* AgBi₄Te₂ (space group P3m1): r2SCAN+rVV10 net magnetization 0.00 Bohr magnetons per atom
* V₃Zn₃Al (space group P6₃/m): DFT (r2SCAN) mean Bader basin volume V_Bader of V 13.2 Å3, mean Bader basin volume V_Bader of Zn 15.0 Å3, mean Bader basin volume V_Bader of Al 13.7 Å3